Computed values

* (001)-oriented MgS<sub>2</sub> surface (Pa-3, No. 205), 12.1 Å slab: DFT-PBEsol surface electron affinity 3.29 eV